Computed values

Compound & Symmetry & Method & Unit cell volume (Z = 1) [Å³] & Volume per atom [Å³] \\
\hline
V12Rh3Pt & Pmmm & r2SCAN meta-GGA & 215.2 & 13.45 \\